Simulation summary

1. Hg2Ni3SbO8 (P43212): r²SCAN+U maximum local moment m$_{max}$ 1.68 μB, volume magnetization μ$_{0M}$ 0.00 T, energy change from FM to the most stable non-FM ordering -1 meV per magnetic atom